{"formula": "zinc-blende CoO", "xc": "r²SCAN+U shifted to the HSE06 gap", "coefficient of direct absorption for 589 nm light [per μm]": 0.00, "η_max of an ideal 0.5 μm thick solar cell (direct transitions only) [%]": 4.7}
{"formula": "Ba2CdO6Po", "sg": "No. 225", "xc": "r²SCAN shifted to the HSE06 gap+SOC", "coefficient of direct absorption for 589 nm light [per μm]": 6.3, "η_max of an ideal 0.5 μm thick solar cell (direct transitions only) [%]": 16.6}
{"formula": "HfPtSi", "sg": "No. 216", "xc": "r²SCAN shifted to the HSE06 gap", "coefficient of direct absorption for 589 nm light [per μm]": 0.00, "η_max of an ideal 0.5 μm thick solar cell (direct transitions only) [%]": 3.7}
{"formula": "Fr2O3Pb2", "sg": "No. 199", "xc": "r²SCAN shifted to the HSE06 gap+SOC", "coefficient of direct absorption for 589 nm light [per μm]": 1.4, "η_max of an ideal 0.5 μm thick solar cell (direct transitions only) [%]": 20.4}